Formula	Symmetry	Theory	Energy above hull (E_hull) [meV atom⁻¹]	Energy of cohesion [eV/atom]	ρ [g/cc]
CsZn2(BO3)Cl2	R32, rhombohedral	r²SCAN	11	4.37	3.14